At the MACE-MPA-0 (machine-learned potential) level, fluorite-type CoSi2 (space group Fm-3m) (at 20 GPa) shows a min. optical phonon freq. at Γ (imag. as negative) of 367.9 1/cm.

According to PBE, Sc2LuAlO6 (space group R3) has a min. optical phonon freq. at Γ (imag. as negative) of 152.1 1/cm, a mean clamped-ion dielectric constant of 4.381, a mean long-wavelength refractive index of 2.093 and a linear birefringence (e-ray index minus o-ray index) of -0.072.

According to PBEsol, intermetallic AuGa2 (space group Fm-3m) (2.5 GPa) has a min. optical phonon freq. at Γ (imag. as negative) of 150.6 1/cm, an electron-phonon mass enhancement parameter λ of 0.492 and a conduction-electron mean free path at 300 K of 12.34 nm. In experiments on AuGa2 (fluorite, Fm-3m) at ambient pressure, the electron–phonon coupling constant is 0.442 (single crystal, by McMillan's formula, from measured Tc, assuming mu* = 0.1).

At the r²SCAN level, C1 Hf1 N1 Ti1 (space group P4/mmm) shows a min. optical phonon freq. at Γ (imag. as negative) of 223.4 1/cm, an e-ph resistivity at 300 K (I ∥ ab) of 15.72 μΩ cm, a c-axis electron-phonon resistivity at 300 K of 16.51 μΩ cm, an electron-phonon mass enhancement parameter λ of 0.513 and a conduction-electron mean free path at 300 K of 6.873 nm.

According to SevenNet-0 (machine-learned potential), Ge2 Ni1 Si2 V1 (space group F222) has a min. optical phonon freq. at Γ (imag. as negative) of 28.10 1/cm.

According to PBEsol, ordered Cd0.5Zn0.5S (space group P-4m2) has a min. optical phonon freq. at Γ (imag. as negative) of 67.23 1/cm.

According to PET-MAD-S 1.6 (machine-learned potential), sodium lutetium sulfide (space group R-3m) has a min. optical phonon freq. at Γ (imag. as negative) of 125.1 1/cm.

At the PBEsol level, rock-salt CaO (space group Fm-3m) (+1.5% uniaxial strain along [001]) shows a min. optical phonon freq. at Γ (imag. as negative) of 235.3 1/cm.

According to PBEsol, Sr2ZnN2 (strontium zinc nitride) (space group I4/mmm) (20 GPa) has a min. optical phonon freq. at Γ (imag. as negative) of 97.01 1/cm, a lattice thermal conductivity (κxx + κyy + κzz)/3 at 300 K of 15.71 W/mK, a lattice contribution to the thermal conductivity normal to the c axis at 300 K of 14.43 W/mK, a lattice thermal conductivity κL along c at 300 K of 18.27 W/mK and a lattice thermal conductivity (κxx + κyy + κzz)/3 at 300 K with one isotope per element of 16.20 W/mK.

At the PBEsol level, Ca3 Cl3 P1 (space group Pm-3m) shows a min. optical phonon freq. at Γ (imag. as negative) of 67.92 1/cm, a lattice thermal conductivity (κxx + κyy + κzz)/3 at 300 K of 3.785 W/mK and a lattice thermal conductivity (κxx + κyy + κzz)/3 at 300 K with one isotope per element of 3.844 W/mK.

According to PBEsol, ordered Sc0.5In0.25Al0.25N (space group R3m) has a min. optical phonon freq. at Γ (imag. as negative) of 112.0 1/cm, a mean clamped-ion dielectric constant of 9.081 and a mean long-wavelength refractive index of 3.014.

At the MACE-MPA-0 (machine-learned potential) level, C2 Ge1 W1 (space group P-4m2) shows a min. optical phonon freq. at Γ (imag. as negative) of 124.0 1/cm.

At the PBEsol level, ordered AlP0.5As0.5 (space group P3m1) (under biaxial strain of -1.2% in the (11-20) plane) shows a min. optical phonon freq. at Γ (imag. as negative) of 78.10 1/cm, a lattice thermal conductivity (κxx + κyy + κzz)/3 at 300 K of 43.28 W/mK, a lattice contribution to the thermal conductivity normal to the c axis at 300 K of 47.84 W/mK, a lattice thermal conductivity κL along c at 300 K of 34.16 W/mK and a lattice thermal conductivity (κxx + κyy + κzz)/3 at 300 K with one isotope per element of 43.28 W/mK.

According to PBEsol, zinc-blende ZnSe (space group F-43m) (under biaxial strain of -1.5% in the (001) plane) has a min. optical phonon freq. at Γ (imag. as negative) of 212.7 1/cm, a lattice thermal conductivity (κxx + κyy + κzz)/3 at 300 K of 19.73 W/mK, a lattice contribution to the thermal conductivity normal to the c axis at 300 K of 19.57 W/mK, a lattice thermal conductivity κL along c at 300 K of 20.05 W/mK and a lattice thermal conductivity (κxx + κyy + κzz)/3 at 300 K with one isotope per element of 20.80 W/mK. Experimentally, unstrained ZnSe (F-43m) has a thermal conductivity of 18 W/(m K) (300 K, CVD material) and a thermal conductivity of 0.19 W/(cm K) (300 K, lattice part). Experimentally, unstrained ZnSe (cubic, F-43m) has a thermal conductivity of 18 W/(m K) (single crystal).

According to LDA, intermetallic WRu2Al (space group Fm-3m) has a min. optical phonon freq. at Γ (imag. as negative) of 150.4 1/cm.

At the EAM (force field) level, rhenium (space group P6_3/mmc) (uniaxial strain ε = +1% along [0001]) shows a min. optical phonon freq. at Γ (imag. as negative) of 86.72 1/cm.